crystal & space group & functional & result \\
\hline
CuCoP2O8 & P21/m & r²SCAN+U & mean Bader charge on copper atoms 1.39 e; mean Bader charge on cobalt atoms 1.84 e; mean Bader charge on phosphorus atoms 3.87 e; mean Bader charge on oxygen atoms -1.37 e \\
Sc5SnGe2 (scandium tin germanide) & I4/mcm & r2SCAN & net magnetic moment μ 0.1 μ_B/atom \\
Rh3Te4 (rhodium telluride) & C2/m & r2SCAN & average on-site IFC (Rh) 120 N/m; average on-site IFC (Te) 133 N/m \\
PbSc2SnO6 (lead scandium tin oxide) & R3 & PBEsol & K0 146 GPa \\